First-principles data

hexagonal diamond Si [P63/mmc]; GGA-PBE; volume of the conventional unit cell (4 atoms): 81.71 Å³
body-centered cubic W; SevenNet-l3i5 (machine-learned potential); cell volume (2 atoms): 32.43 Å³; volume per atom: 16.22 Å³
trigonal NbS2 [P-3m1]; PBE+D3(BJ); unit cell volume: 54.73 Å³; number of formula units Z: 1; volume per atom: 18.24 Å³
trigonal BaMg2Sb2 [P-3m1]; MACE-MPA-0 (machine-learned potential); unit cell volume (5 atoms): 163.5 Å³; volume per atom: 32.69 Å³
monoclinic GaAl2BSb4 [Pm]; HSE; volume of the unit cell: 208.4 Å³; number of atoms in the cell: 8; volume per atom: 26.06 Å³
tetragonal DyFe4Si2 [P4_2/mnm]; SevenNet-0 (machine-learned potential); unit-cell volume (Z = 2): 187.5 Å³
orthorhombic ScCoAlGa [Cmc2_1]; GGA-PBEsol; cell volume: 243.2 Å³; number of atoms in the cell: 16; volume per atom: 15.20 Å³
tetragonal KN3 [P4/mmm]; MS1; volume of the unit cell (4 atoms): 71.67 Å³; volume per atom: 17.92 Å³
tetragonal Cd2SiO4 [I-42m]; LDA; cell volume (14 atoms): 205.5 Å³; volume per atom: 14.68 Å³
orthorhombic BaLaMnO4 [Aem2]; PBE+U; volume of the conventional unit cell: 415.5 Å³; number of atoms in the cell: 28; volume per atom: 14.84 Å³
CoPt2NiV4 [Pm]; GGA-PBE; unit cell volume: 106.5 Å³; number of formula units Z: 1
PdAuSb8 [C222]; PET-OMAD-S (machine-learned potential); unit cell volume (Z = 2): 505.2 Å³